DFT results

crystal	space group	method	magnetic hardness parameter √(K/(μ₀M_s²))	theoretical (BH)_max [kJ/m³]	magnetic polarization J (spin only) [T]
Ta6NbFe5	Immm, no. 71	r2SCAN + spin-orbit coupling	2.56	17	0.29